We ran r2SCAN meta-GGA on Bi4 Cs1 Ga1 Ta13 in P2/m and found that its unit cell volume is 915.8 Å³ and its number of atoms in the cell is 38.
We ran r2SCAN+D3(BJ)-ATM on In$_4$NSb$_2$As in Pmm2, no. 25 and found that its conventional cell volume (8 atoms) is 218.6 Å³.
When In2GeS in I-42d is calculated with OFR2, the cell volume is 435.4 Å³, the number of atoms in the cell is 16 and the volume per atom is 27.21 Å³.
When AlZr$_4$InC$_2$ in P$\bar{6}$m2, no. 187 is calculated with r2SCAN meta-GGA, the unit cell volume (8 atoms) is 143.2 Å³ and the volume per atom is 17.90 Å³.